rhombohedral ScAgS₂ (R3m) was studied in PBEsol, where its unit-cell volume (hexagonal axes) equals 240.7 Å³ and its number of atoms in the cell equals 12.

Within LDA, orthorhombic Al₂B₂N₂AsP (Pmm2) is found to have a unit-cell volume of 115.5 Å³, a number of atoms in the cell of 8 and a volume per atom of 14.44 Å³.

orthorhombic ordered W₀.₅Mo₀.₅ (Ama2) was studied in PET-OMat-S (machine-learned potential), where its unit-cell volume (16 atoms) equals 259.7 Å³.

HfZrNbN3 (Imm2) was studied in PBE, where its unit-cell volume equals 138.5 Å³ and its number of atoms in the cell equals 12.

tetragonal Pt₄Pd₄Ga (I4/mmm) was studied in HSEsol, where its unit-cell volume equals 259.4 Å³ and its number of atoms in the cell equals 18.

CeGe24Si11O72 (P2) was studied in r²SCAN, where its unit-cell volume equals 1644 Å³, its number of atoms in the cell equals 108 and its volume per atom equals 15.22 Å³.

monoclinic MgZn₂O₃ (C2/m) was studied in rigid-ion Morse (force field), where its unit-cell volume equals 221.0 Å³ and its number of atoms in the cell equals 24.

Within HSE06, trigonal LaHfPO₆ (P312) is found to have a unit-cell volume (Z = 1) of 112.8 Å³.

orthorhombic YIrZn₂ (Pnma) was studied in r²SCAN, where its unit-cell volume equals 293.1 Å³ and its number of formula units Z equals 4.

Within PBE, hexagonal V₉Tc₄P (P6₃/mmc) is found to have a unit-cell volume of 399.6 Å³ and a number of atoms in the cell of 28.

Within SevenNet-l3i5 (machine-learned potential), InBSb2 (R3m) is found to have a unit-cell volume (hexagonal axes, 12 atoms) of 319.7 Å³.

orthorhombic Ti₃Ir (Immm) was studied in PBEsol, where its unit-cell volume equals 121.4 Å³ and its number of atoms in the cell equals 8.